{"compound": "cubic PbS(100)/tetragonal Ba2CaWO6(110)", "method": "r2SCAN+rVV10", "work of separation [J/m²]": 1.06, "shortest distance across [Å]": 2.33, "interface dipole [eV]": 2.11}
{"compound": "hexagonal LuAuSi", "space_group": "P63/mmc", "system": "at the lattice parameters of LaAuSi", "method": "HSE06 hybrid DFT", "calculated band gap [eV]": 0.00}
{"compound": "triclinic C16H22N4NiO10S2", "space_group": "P-1", "method": "r2SCAN+rVV10", "other spins edge below the valence band top [eV]": 0.11, "other spins edge above the conduction band bottom [eV]": 0.00}
{"compound": "beta-TeI", "space_group": "C2/m", "method": "r2SCAN + spin-orbit coupling", "remark": "The undoped crystal's own electrons and holes change the coefficient by 10 μV/K or more up to 10¹⁸ per cm³ at 600 K and up to 10¹⁹ at 900 K, and the second set's often at heavier doping and lower temperature too. Those values, of which some even have their sign reversed, hang on the gap, and on giving electrons and holes the same relaxation time. r2SCAN usually makes a gap too narrow", "undoped conductivity over relaxation time (600 K) [×10¹⁸ per Ω m s]": 0.0077, "undoped conductivity over relaxation time (900 K) [×10¹⁸ per Ω m s]": 0.15}
{"compound": "orthorhombic KBi3O4I2", "space_group": "Amm2", "method": "r2SCAN meta-GGA", "mean electron mass [electron masses]": 0.57}
{"compound": "orthorhombic CaGa2S4", "space_group": "Fddd", "system": "Li on the Ca site, Wyckoff site 8b, x = 0.12, y = 0.12, z = 0.62, growth conditions minimizing the defect formation energy", "method": "r2SCAN with HSE06 band edges", "remark": "further charges may be stable", "formation energy with Fermi level at valence band top (charge +1) [eV]": 1.98, "formation energy with Fermi level at valence band top (charge 0) [eV]": 1.67, "formation energy with Fermi level at valence band top (charge -1) [eV]": 2.25}
{"compound": "bixbyite In2O3", "space_group": "Ia-3", "system": "Mg on the In site adjacent to Zr on the In site", "method": "HSE06 hybrid DFT", "binding energy (positive if they attract) (Mg_In(0) + Zr_In(+1) → Mg_In–Zr_In(+1)) [eV]": 0.13, "binding energy (positive if they attract) (Mg_In(-1) + Zr_In(+1) → Mg_In–Zr_In(0)) [eV]": 0.48}
{"compound": "RbSc5Te8", "space_group": "C2/m", "system": "electrons", "method": "r2SCAN + spin-orbit coupling", "remark": "The undoped crystal's own electrons and holes change the coefficient by 10 μV/K or more up to 10¹⁹ per cm³ at 600 K and up to 10²⁰ at 900 K, and the second set's often at heavier doping and lower temperature too. Those values, of which some even have their sign reversed, hang on the gap, and on giving electrons and holes the same relaxation time. r2SCAN usually makes a gap too narrow. HSE06 gives these bands a gap of 0.71 eV", "Seebeck coefficient at 900 K (doping 1e+18 per cm³) [μV/K]": 87, "Seebeck coefficient at 900 K (doping 1e+19 per cm³) [μV/K]": -17, "Seebeck coefficient at 900 K (doping 1e+20 per cm³) [μV/K]": -273, "Seebeck coefficient at 900 K (doping 1e+21 per cm³) [μV/K]": -117}
{"compound": "minrecordite CaZn(CO3)2", "system": "for T = 600 K", "method": "r2SCAN meta-GGA", "frequency below which heat is carried (50%) [cm-1]": 78, "frequency below which heat is carried (90%) [cm-1]": 217}
{"compound": "orthorhombic Sr2PbS3", "space_group": "Immm", "method": "r2SCAN+rVV10", "electron density of states mass [m_e]": 1.2, "effective density of conduction states at 300 K [per cm³]": 3.1e+19, "distance to the next conduction band [eV]": 0.30, "hole mass [m_e]": 0.52, "hole density of states mass [m_e]": 2.0, "effective density of valence states at 300 K [per cm³]": 7e+19}
{"compound": "rhombohedral Sr2LaAl9", "space_group": "R-3m", "method": "r2SCAN meta-GGA", "field gradient Vzz (Sr) [×10²¹ V/m²]": -1.08, "field gradient's asymmetry (Sr)": 0.00, "quadrupole coupling size (Sr) [MHz]": 7.94, "highest NQR line (Sr) [MHz]": 1.32, "field gradient Vzz (La) [×10²¹ V/m²]": 4.69, "field gradient's asymmetry (La)": 0.00}
{"compound": "orthorhombic RbSr(BH4)3", "space_group": "Pna21", "method": "r2SCAN meta-GGA", "nearest neighbours (B–H) [Å]": 1.21, "nearest neighbours (Sr–H) [Å]": 2.51, "nearest neighbours (Rb–H) [Å]": 2.82}